With r²SCAN+rVV10, we obtain for Hf₀.₅La₀.₃₉Si₀.₁₁O₁.₄₇₅N₀.₂₂ glass (remark: a learned potential made the glass) a phonon entropy S_ph (T = 300 K) of 2.65 k_B per atom and a zero-point vibrational energy (ZPVE) of 64.9 meV atom⁻¹.